DFT results

According to r²SCAN, tetragonal Hf2ZrZn (P4mm, no. 99) has a volume of the conventional unit cell of 82.00 Å³ and a number of atoms in the cell of 4.
According to r2SCAN+rVV10, rhombohedral Ag2PbSnI6 (R3, no. 146) has a volume of the conventional unit cell (hexagonal axes) of 1138 Å³ and a number of atoms in the cell of 30.
According to r²SCAN, monoclinic Zn2CdHg2Se2Te3 (Cm, no. 8) has a volume of the conventional unit cell of 601.9 Å³, a number of atoms in the cell of 20 and a volume per atom of 30.10 Å³.
According to GGA-PBE, Sc4O3Se3 (P2/m) has a volume of the conventional unit cell of 192.5 Å³ and a number of atoms in the cell of 10.
At the SevenNet-l3i5 (machine-learned potential) level, hexagonal Al2CsAgO4 (P-6m2, no. 187) shows a volume of the conventional unit cell of 108.4 Å³ and a number of atoms in the cell of 8.
At the PET-OMat-S (machine-learned potential) level, CsCl-type LiAu (Pm-3m) shows a volume of the conventional unit cell of 30.50 Å³ and a number of formula units Z of 1.
At the HSE level, Ti2PtPdIn2 (P-6m2) shows a volume of the conventional unit cell of 103.1 Å³ and a number of atoms in the cell of 6.
At the PET-OMat-S (machine-learned potential) level, monoclinic Y3RhNi (P21/m, no. 11) shows a volume of the conventional unit cell of 230.8 Å³ and a number of formula units Z of 2.
At the r²SCAN level, monoclinic Cu5Sn2S7 (C2, no. 5) shows a volume of the conventional unit cell (28 atoms) of 546.6 Å³.
At the r²SCAN level, SrSeO4 (I41/a) shows a volume of the conventional unit cell (24 atoms) of 335.4 Å³ and a volume per atom of 13.98 Å³.
According to r2SCAN+rVV10, trigonal Gd2SnI2 (P-3m1, no. 164) has a volume of the conventional unit cell of 179.8 Å³ and a number of formula units Z of 1.
According to GGA-PBE, hexagonal Na2CrO2F (P63mc, no. 186) has a volume of the conventional unit cell of 132.4 Å³, a number of formula units Z of 2 and a volume per atom of 11.03 Å³.